Simulation summary

Within r²SCAN, GaSm3 in Pm-3m is found to have a superconducting critical temperature Tc at μ* = 0.10 without 4f magnetic moments of 10 K and a superconducting critical temperature Tc at μ* = 0.16 without 4f magnetic moments of 7.8 K.
Sr2TiO4(001) [I4/mmm] on InGaP2(100) [P-4m2] [zincblende (110)] was studied in r2SCAN+rVV10 with HSE06 band edges, where its valence band lineup (Sr2TiO4 measured from InGaP2) equals -1.88 eV and its conduction band lineup (Sr2TiO4 measured from InGaP2) equals -0.13 eV.
Within r2SCAN+rVV10 shifted to the HSE06 gap, AgBiNpS4 in Imma is found to have a calculated absorption onset relative to the band gap of 0.51 eV, a direct-transition absorption onset at α = 10 × 10⁴ cm⁻¹ of 3.16 eV, a direct-transition absorption coefficient α(589 nm) of 0.55 per μm and an ideal solar cell efficiency η (thickness L = 0.5 μm, direct absorption) of 15.8 %.
CoMo2P4Ti in P-3m1 was studied in r²SCAN, where its interband contribution to ε2 at 0.5 eV equals 23, its interband contribution to ε2 at 0.75 eV equals 29, its interband contribution to ε2 at 1 eV equals 25, its interband contribution to ε2 at 1.25 eV equals 25, its interband contribution to ε2 at 1.5 eV equals 22 and its interband contribution to ε2 at 2 eV equals 18.
C4NbTa2V in R-3m was studied in r²SCAN, where its lattice parameter a equals 3.118 Å and its c-axis length equals 30.33 Å.
1T-ZrSe2 in P-3m1 was studied in r²SCAN, where its temperature coefficient of the valence band edge at 300 K (fixed lattice) equals 0.01 meV/K, its zero-point renormalization of the valence band maximum at fixed lattice parameters equals 31 meV and its VBM renormalization at 300 K without thermal expansion equals 25 meV.
Within HSE06, CdIr2Sn2 in P-3m1 is found to have a lowest ω_opt(Γ) (< 0 if imaginary) of 78.41 cm⁻¹.
CuCrSnS4 in P4122 was studied in r²SCAN, where its formation energy per atom equals -0.73 eV atom⁻¹.
Within GGA-PBEsol, GdHO in R-3m (+3% biaxial strain in the (0001) plane) is found to have a magnetic moment of 2.33 μB per atom.
F10Hg4Pb in I4/m was studied in r²SCAN, where its F 2p electron count per atom (filled states) equals 5.7 and its F 2p-band center vs. VBM (occupied states) equals -2.95 eV.
InPd15Sc4 in P4/mmm was studied in r²SCAN, where its shortest Pd–Pd distance equals 2.80 Å, its nearest-neighbour Sc–Pd distance equals 2.80 Å and its nearest-neighbour Pd–In distance equals 2.81 Å.
PbCdS2 in R-3m was studied in r2SCAN shifted to the HSE06 gap, where its calculated absorption onset relative to the band gap equals 0.51 eV, its direct-transition absorption onset at α = 10 × 10⁴ cm⁻¹ equals 2.62 eV, its direct-transition absorption coefficient α(589 nm) equals 1.1 per μm and its ideal solar cell efficiency η (thickness L = 0.5 μm, direct absorption) equals 16.5 %.